Simulation summary

Task: estimate the r²SCAN+rVV10 result for Cs2BeGeTe4 (Fddd).
Answer: average atomic basin volume of cesium from Bader analysis 41.3 Å³, average atomic basin volume of beryllium from Bader analysis 3.2 Å³, average atomic basin volume of germanium from Bader analysis 19.2 Å³ and average atomic basin volume of tellurium from Bader analysis 50.9 Å³

Q: What does r²SCAN+U give for perovskite TbCrO3?
A: The average atomic basin volume of terbium from Bader analysis is 13.2 Å³, the average atomic basin volume of chromium from Bader analysis is 7.4 Å³ and the average atomic basin volume of oxygen from Bader analysis is 11.5 Å³.

Q: What does r2SCAN give for HfZn3 (Cmcm)?
A: The average atomic basin volume of hafnium from Bader analysis is 15.1 Å³ and the average atomic basin volume of zinc from Bader analysis is 15.9 Å³.

Task: estimate the r²SCAN+rVV10 result for Sn5SbSe4 (I4/m).
Answer: average atomic basin volume of tin from Bader analysis 24.0 Å³, average atomic basin volume of antimony from Bader analysis 32.2 Å³ and average atomic basin volume of selenium from Bader analysis 29.8 Å³

Q: What does r²SCAN+rVV10 give for NH4Sn(HPO4)F (Pnma)?
A: The average atomic basin volume of nitrogen from Bader analysis is 14.5 Å³, the average atomic basin volume of hydrogen from Bader analysis is 2.2 Å³, the average atomic basin volume of tin from Bader analysis is 22.2 Å³, the average atomic basin volume of phosphorus from Bader analysis is 2.8 Å³, the average atomic basin volume of oxygen from Bader analysis is 15.8 Å³ and the average atomic basin volume of fluorine from Bader analysis is 15.6 Å³.

Task: estimate the r2SCAN result for K2Rh3S4 (Fmmm).
Answer: average atomic basin volume of potassium from Bader analysis 21.4 Å³, average atomic basin volume of rhodium from Bader analysis 18.7 Å³ and average atomic basin volume of sulfur from Bader analysis 26.0 Å³

Q: What does r2SCAN give for Fe2C (Pnnm)?
A: The average atomic basin volume of iron from Bader analysis is 9.8 Å³ and the average atomic basin volume of carbon from Bader analysis is 8.7 Å³.

Q: What does r2SCAN give for Na2HgGaF8 (Cmmm)?
A: The average atomic basin volume of sodium from Bader analysis is 7.9 Å³, the average atomic basin volume of mercury from Bader analysis is 16.9 Å³, the average atomic basin volume of gallium from Bader analysis is 6.6 Å³ and the average atomic basin volume of fluorine from Bader analysis is 15.5 Å³.

Task: estimate the r2SCAN result for Sr2RuCuN (P4/mmm).
Answer: average atomic basin volume of strontium from Bader analysis 19.1 Å³, average atomic basin volume of ruthenium from Bader analysis 26.9 Å³, average atomic basin volume of copper from Bader analysis 30.1 Å³ and average atomic basin volume of nitrogen from Bader analysis 13.1 Å³

Q: What does r2SCAN give for Ba3Ni4Ga4 (I-43m)?
A: The average atomic basin volume of barium from Bader analysis is 25.7 Å³, the average atomic basin volume of nickel from Bader analysis is 16.4 Å³ and the average atomic basin volume of gallium from Bader analysis is 22.0 Å³.

Task: estimate the r2SCAN result for Sr2MnAlS5 (P1).
Answer: average atomic basin volume of strontium from Bader analysis 18.5 Å³, average atomic basin volume of manganese from Bader analysis 10.8 Å³, average atomic basin volume of aluminum from Bader analysis 5.2 Å³ and average atomic basin volume of sulfur from Bader analysis 29.7 Å³

Q: What does r²SCAN+rVV10 give for CsLiY2S4 (Cmcm)?
A: The average atomic basin volume of cesium from Bader analysis is 33.3 Å³, the average atomic basin volume of lithium from Bader analysis is 3.2 Å³, the average atomic basin volume of yttrium from Bader analysis is 14.9 Å³ and the average atomic basin volume of sulfur from Bader analysis is 32.4 Å³.